DFT results

compound & symmetry & case & theory & binding energy of the lowest direct exciton [eV] & refractive index at 589 nm with excitons \\
\hline
orthorhombic ZnSr$_{2}$O$_{3}$ & Immm, orthorhombic & keeping the Ca$_{2}$ZnO$_{3}$ lattice & G0W0+BSE & 0.629 & 2.056 \\
monoclinic C$_{6}$H$_{2}$F$_{4}$O$_{2}$ & P2$_{1}$/c, monoclinic & at 3 GPa & HSE06+BSE & 1.224 & 1.798 \\